{"formula": "Nb14ZnSn", "sg": "P4/mmm", "xc": "r²SCAN", "Nb 4d orbital occupancy per atom": 4.3, "band center ε_4d − EF of occupied Nb states [eV]": -1.77, "Zn 3d orbital occupancy per atom": 9.9, "band center ε_3d − EF of occupied Zn states [eV]": -7.02, "Sn 5s orbital occupancy per atom": 1.2, "band center ε_5s − EF of occupied Sn states [eV]": -8.53}
{"formula": "Hf2Mo3Si4", "sg": "P2_1/c", "xc": "r²SCAN", "imaginary part of the interband dielectric function at 0.5 eV": 81, "imaginary part of the interband dielectric function at 0.75 eV": 49, "imaginary part of the interband dielectric function at 1 eV": 39, "imaginary part of the interband dielectric function at 1.25 eV": 30, "imaginary part of the interband dielectric function at 1.5 eV": 27, "imaginary part of the interband dielectric function at 2 eV": 20}
{"formula": "SrRu2Rh2B4", "sg": "P-4", "xc": "r²SCAN", "volume [Å^3/atom]": 12.7}
{"formula": "Sr2FeSnO6", "sg": "P4/mmm", "xc": "r2SCAN+U", "E_form [eV/atom]": -2.34}
{"formula": "Ca3Ga2Sb4", "sg": "Pnnm", "xc": "r2SCAN+rVV10", "volume [Å^3/atom]": 28.7}
{"formula": "NbW2S3Se3", "sg": "Cm", "xc": "r2SCAN+D3(BJ)", "computed band gap Eg [eV]": 0.00}
{"formula": "GeTiSe3", "sg": "R-3", "xc": "r2SCAN+D3(BJ)", "volume [Å^3/atom]": 22.7}
{"formula": "YInSe2", "sg": "R-3m", "case": "hole transport", "xc": "r2SCAN+SOC", "remark": "The undoped crystal's own electrons and holes change the coefficient by 10 μV/K or more up to 10¹⁸ per cm³ at 900 K, and the second set's often at heavier doping and lower temperature too. Those values hang on the gap, and on giving electrons and holes the same relaxation time. r2SCAN usually makes a gap too narrow. HSE06 gives these bands a gap of 1.15 eV", "largest ratio of power factor to scattering time at 300 K [×10¹⁰ W/(m K² s)]": 2.3, "largest ratio of power factor to scattering time at 600 K [×10¹⁰ W/(m K² s)]": 6.2, "largest ratio of power factor to scattering time at 900 K [×10¹⁰ W/(m K² s)]": 11}
{"formula": "Sr3MgZn3", "sg": "Cmcm", "xc": "r²SCAN", "remark": "metallic, and in good metals electrons carry most of the heat", "B/G": 2.60, "longitudinal speed of sound [km s⁻¹]": 3.33, "transverse sound velocity [km s⁻¹]": 1.68, "average acoustic velocity [km s⁻¹]": 1.88, "Debye characteristic temperature [K]": 181, "minimum phonon thermal conductivity [W/mK]": 0.39}
{"formula": "MoFe14Co", "sg": "Cmmm", "xc": "r²SCAN", "mass density [g cm⁻³]": 8.22, "formation energy ΔEcp relative to the most competing phases [meV per atom]": 53, "cohesive energy of the solid [eV/atom]": 4.71, "Fermi-level density of states [per eV per atom]": 0.65}
{"formula": "NiFeGaO4", "sg": "P4122", "xc": "r2SCAN+U", "elastic stiffness C11 [GPa]": 327, "elastic stiffness C12 [GPa]": 127, "elastic stiffness C13 [GPa]": 161, "elastic stiffness C33 [GPa]": 294, "elastic stiffness C44 [GPa]": 101, "elastic stiffness C66 [GPa]": 66.7}
{"formula": "Ca2PdCuAl4", "sg": "Amm2", "case": "neutral aluminum monovacancy (12-fold site), 32 atoms per supercell, pure elements as reference", "xc": "rev-vdW-DF2", "remark": "doubtful: it includes the strain energy of another functional's geometry", "formation energy E_f [eV]": 1.82}
{"formula": "MoCrAl3Si", "sg": "C2", "xc": "r²SCAN", "volume [Å^3/atom]": 14.4}
{"formula": "SiSeS", "sg": "Pbcm", "case": "67% unlike-species pairs, Pbcm ordering", "xc": "HSE06+D3", "volume [Å^3/atom]": 28.1}
{"formula": "Ni7Pt", "sg": "Fm-3m", "xc": "GGA-PBEsol", "current-weighted average electron MFP ⟨ℓ⟩ at 300 K [nm]": 45, "conductivity spin polarization (σ_maj − σ_min)/(σ_maj + σ_min) [%]": 70}
{"formula": "P42/mnm Ti2N(110) on P4/mmm TiAl(101)", "xc": "r2SCAN+rVV10", "interface separation energy [J/m^2]": 3.23, "shortest film–substrate distance [Å]": 2.41, "Φ(Ti2N) − Φ(TiAl) [eV]": -0.96}